Simulation summary

DFT (r2SCAN) predicts that tetragonal Rh9 Sc2 Ta1 [P4/mmm] has an intensity reflection coefficient at 450 nm of 52 %, an intensity reflection coefficient at 550 nm of 59 %, an intensity reflection coefficient at 633 nm of 67 % and an intensity reflection coefficient at 650 nm of 69 %. DFT (r2SCAN) predicts that trigonal Ni2 P2 V1 [P-3m1] has an intraband plasma frequency of 3.43 eV, an rms Fermi velocity ⟨v_F²⟩^(1/2) of 2.80 ×10⁵ m/s, a λ × ρ_0 of 12.9 ×10⁻¹⁶ Ω m², a minimum plasma energy ħω_p of 3.30 eV, a Drude plasma energy (maximum over directions) of 3.68 eV and a resistivity scaling figure of merit ρλ for the best axis of 11.7 ×10⁻¹⁶ Ω m². r2SCAN+rVV10 gives the Mössbauer signal from 57Fe nuclei in triclinic Cl6 Fe2 H1 [P-1] a mean isomer shift δ (vs. α-Fe) of 0.55 mm/s. HSE06 with spin–orbit coupling predicts that electrons as charge carriers in rhombohedral ordered CdTe0.2S0.8 [R3m] has a peak τ-scaled power factor σS²/τ at 300 K of 1.5 ×10¹⁰ W/(m K² s), a peak τ-scaled power factor σS²/τ at 600 K of 4.2 ×10¹⁰ W/(m K² s) and a peak τ-scaled power factor σS²/τ at 900 K of 7.3 ×10¹⁰ W/(m K² s). HISS+SOC predicts that monoclinic C12H12S4 [C2/m] (under 4.5 GPa pressure) has an electron effective mass of 1.22 m_e. r2SCAN+U+rVV10 gives monoclinic Cl6 Cr1 Np1 [C2/m] an occupied Cl 3p band center relative to the valence band maximum of -3.73 eV. r2SCAN+rVV10 predicts that a vertical ZrNI/In2Se3-up heterostructure of monolayers (remark: unreliable, as it has next to no gap) has an areal binding energy of 14.23 meV/Å² and a separation between the two sheets of 3.638 Å. DFT (r2SCAN) predicts that Y4Ni4Ga [C2/m] has an energy width ΔE of the hyperbolic window of 0.00 eV and an interband ε_2 averaged over 800–2500 nm of 41.